r2SCAN meta-GGA predicts that RuCoCu4Au3 in Imm2 (remark: another spin order may be lower) has a total magnetic moment per formula unit of 3.95 μB.

r2SCAN meta-GGA gives CsC₄O₃N₂H₄Br in P2₁/c a total magnetic moment per formula unit of 0.00 μB.

HSE12 gives Fe6SiGe2 in P-62m (remark: doubtful: it relaxed to a cell whose proportions differ from the given one's by over 8%) a total magnetic moment per formula unit of 17.70 μB.

DFT (PBE) predicts that Re₂B in I4/mcm has a total magnetic moment per formula unit of 0.00 μB.

r2SCAN meta-GGA gives Ag7ScF12 in R-3 a total magnetic moment per formula unit of 2.0 μB.

DFT (PBEsol) predicts that cubic Sr2NiWO6 in Fm-3m (remark: other calculations of this phase find no net moment) has a total magnetic moment per formula unit of 2.0 μB.

TM gives CeGa in Cmcm a total magnetic moment per formula unit of 1.01 μB.

PBEsol+SOC gives H₂MnOCl₂ in Pnma (remark: other calculations of this phase find no net moment) a total magnetic moment per formula unit of 5.00 μB.

r2SCAN+U predicts that low-temperature clinopyroxene LiVSi₂O₆ has a total magnetic moment per formula unit of 0.00 μB.

PBE+U gives Mg₂Gd₃Ni₆ in Im3̄m (remark: another spin order may be lower) a total magnetic moment per formula unit of 22.0 μB.

r2SCAN+rVV10 gives Tl₂ZnTe₂ in Ibam a total magnetic moment per formula unit of 0.00 μB.

r2SCAN+rVV10 predicts that FrGdCdSe3 in Cmcm has a total magnetic moment per formula unit of 0.00 μB.

DFT (PBEsol) gives Hf₃Co₃GeSi₂ in P6̄ a total magnetic moment per formula unit of 0.02 μB.

r2SCAN meta-GGA predicts that ZnBe₃Mo₄N₈ in R3m has a total magnetic moment per formula unit of 0.00 μB.

r2SCAN meta-GGA gives NaNO3 in C2221 a total magnetic moment per formula unit of 0.00 μB.

r2SCAN meta-GGA predicts that Sr(OH)₂ in Pnma has a total magnetic moment per formula unit of 0.00 μB.

r2SCAN+rVV10 predicts that C₁₄H₂₈Co₃N₆O₂₀P₄ in P1̄ has a total magnetic moment per formula unit of 0.00 μB.

LDA (VWN) predicts that Hf₆IrCo in I4/mmm has a total magnetic moment per formula unit of 0.35 μB.

PBEsol+SOC gives Zr₂TiCrS₈ in P3̄m1 (remark: another spin order may be lower) a total magnetic moment per formula unit of 2.12 μB.

r2SCAN+U+rVV10 predicts that MoB2O6 in P21 has a total magnetic moment per formula unit of 0.00 μB.

r2SCAN meta-GGA gives La₃₂CTe₂₃ in I4̄ a total magnetic moment per formula unit of 0.00 μB.

r2SCAN+rVV10 predicts that CsFeCu₃As₂ in P3̄m1 (remark: the magnetic order is undecided) has a total magnetic moment per formula unit of 2.9 μB.

HSE06 hybrid DFT predicts that Y₆MnAs₂ in P6̄2m has a total magnetic moment per formula unit of 1.55 μB.

HSE06 hybrid DFT predicts that RhNiCu₂ in R3̄m (remark: another spin order may be lower) has a total magnetic moment per formula unit of 1.41 μB.